First-principles data

amorphous Al70Zr24Si6 oxynitride with 50% N | r2SCAN+rVV10 (remark: a learned potential made the glass; this method failed its lab check; its conductivities tend to be low) | harmonic (Allen-Feldman) thermal conductivity at 600 K: 1.45 W/m·K
CrSn(BO3)2 (space group P-1) | r2SCAN+U shifted to the HSE06 gap | long-wavelength refractive index: 1.82 | high-frequency relative permittivity: 3.32 | refractive index at a wavelength of 589 nm: 1.86 | birefringence Δn at long wavelengths: 0.094 | Δn(589 nm): 0.109 | Abbe number (νd): 30
MoNi4/GaN(000-1) interface | r2SCAN with HSE06 band edges (remark: this method failed its lab check) | n-type Schottky barrier height: 0.93 eV | p-type Schottky barrier height: 2.22 eV
Al2GeS (space group I-42d), (110) surface, 3.9-Å-thick slab | HSE | computed energy band gap: 2.03 eV
francisite-type ErCu3O2(SeO3)2Cl | r²SCAN (remark: 4f levels left out) | ΔE_hull: 0.0 meV atom⁻¹ | mass density: 5.50 g/cm^3 | non-4f contribution to the total magnetic moment: 3 μB per formula unit
ScMgZn10 (space group Pmmm) | r²SCAN | distance between nearest zinc atoms: 2.47 Å | nearest-neighbour Mg–Zn distance: 2.91 Å | nearest-neighbour Sc–Zn distance: 2.97 Å
AgZnVS4 (space group I-4) | BLYP (remark: doubtful: the gap is so narrow that the bands may be inverted) | me*: 0.45 mₑ
orthorhombic dicobalt silicide | r²SCAN (remark: metallic, and in good metals electrons carry most of the heat) | Pugh ratio (K/G): 2.01 | longitudinal acoustic velocity: 7.14 km/s | transverse speed of sound: 3.90 km/s | mean acoustic wave velocity: 4.35 km/s | Debye characteristic temperature: 593 K | theoretical minimum κL: 1.7 W/m·K
Sc2CrB6 (space group Pbam), (100) surface, ending in B over half a plane of B and Sc | r²SCAN | WF: 4.41 eV
Na2Mg3Cl8 (space group R-3m) | HSE | computed smallest direct gap: 6.64 eV | computed band gap in the presence of spin-orbit coupling: 6.57 eV
LaPTe (space group Pnma) | r2SCAN+rVV10 shifted to the HSE06 gap | computed energy difference ΔE (absorption onset minus band gap): 0.28 eV | threshold energy for direct absorption of 10 per micrometer: 1.72 eV | direct contribution to the absorption coefficient at 589 nm: 14 per μm | ideal solar cell efficiency for a 0.5 μm thick absorber with direct absorption only: 23.7 %
1T-zirconium disulphide (space group P-3m1), holes | r2SCAN + spin-orbit coupling (remark: The undoped crystal's own electrons and holes change the coefficient by 10 μV/K or more up to 10¹⁸ per cm³ at 900 K, and the second set's often at heavier doping and lower temperature too. Those values hang on the gap, and on giving electrons and holes the same relaxation time. r2SCAN usually makes a gap too narrow. HSE06 gives these bands a gap of 1.66 eV) | Seebeck coefficient α for a doping density of 1e+18/cm³ at 300 K: 582 μV/K | Seebeck coefficient α for a doping density of 1e+19/cm³ at 300 K: 383 μV/K | Seebeck coefficient α for a doping density of 1e+20/cm³ at 300 K: 185 μV/K | Seebeck coefficient α for a doping density of 1e+21/cm³ at 300 K: 43 μV/K
PtSn3S8 (space group R-3m), temperature: 600 K | r2SCAN+rVV10 | frequency ω at which the normalized cumulative κL of 100 nm grains reaches 50%: 64 cm-1 | frequency ω at which the normalized cumulative κL of 100 nm grains reaches 90%: 131 cm-1
NbSbO4 (space group Pnna), holes | r2SCAN + spin-orbit coupling | Seebeck coefficient α for a doping density of 1e+18/cm³ at 300 K: 686 μV/K | Seebeck coefficient α for a doping density of 1e+19/cm³ at 300 K: 487 μV/K | Seebeck coefficient α for a doping density of 1e+20/cm³ at 300 K: 290 μV/K | Seebeck coefficient α for a doping density of 1e+21/cm³ at 300 K: 99 μV/K
Ca3Al2As4 (space group C2/c), C_As defect, 8f (0.15, 0.09, 0.94), growth conditions giving the lowest defect formation energy | r2SCAN with HSE06 band edges | defect formation energy at mid-gap: 1.54 eV
Zn2MnWN4 (space group I-42m) | r²SCAN | separation of the two highest valence bands in the VBM spin channel: 0.96 eV